Computed values

compound, space group, method, (ρλ)_max (worst transport axis) [×10⁻¹⁶ Ω m²]
Ba3Au2In4, C2/m, DFT (r2SCAN), 44.7
tetragonal Zn2Mg9Ba, I41/amd, DFT (r2SCAN), 34.9
Zr4NbC5, I4/mmm, DFT (r2SCAN), 18.7
orthorhombic Au6Cu6La, Immm, DFT (r2SCAN), 20.3